Computed values

PBEsol+DMFT gives NiTaV4 [Cmmm] a Sommerfeld coefficient γ of 19.464 mJ/(mol K²). PBEsol+DMFT gives Co4Ge [I4/m] a Sommerfeld coefficient γ of 47.940 mJ/(mol K²). PBEsol+DMFT gives Ru3Ir2Co [P-3m1] a Sommerfeld coefficient γ of 24.408 mJ/(mol K²). PBEsol+DMFT gives hcp Ru a Sommerfeld coefficient γ of 2.247 mJ/(mol K²). In the lab, it shows a Sommerfeld coefficient of 3 mJ/(mol K²). PBEsol+DMFT gives Fe6GaGe [P-6m2] (-3% biaxial strain in the (0001) plane, other dimensions held) a Sommerfeld coefficient γ of 180.00 mJ/(mol K²). PBEsol+DMFT gives Rh4NiCu [P3m1] a Sommerfeld coefficient γ of 44.130 mJ/(mol K²). PBEsol+DMFT gives HfFeIrGa [F-43m] a Sommerfeld coefficient γ of 1.428 mJ/(mol K²). PBEsol+DMFT gives an O3Ru(11-20) slab [P6322] (film thickness 9.4 Å) a Sommerfeld coefficient γ of 5.064 mJ/(mol K²). PBEsol+DMFT predicts that a CoSe2Ti6(10-10) slab [P-62m] (film thickness 11.9 Å) has a Sommerfeld coefficient γ of 47.151 mJ/(mol K²). PBEsol+DMFT gives IrRuY [Imma] ((001) plane strained biaxially by -3.6%) a Sommerfeld coefficient γ of 8.523 mJ/(mol K²). PBEsol+DMFT gives Al2Ga2NbZr [Imm2] a Sommerfeld coefficient γ of 4.926 mJ/(mol K²). PBEsol+DMFT predicts that Co3FeSn8 [P422] has a Sommerfeld coefficient γ of 25.48 mJ/(mol K²).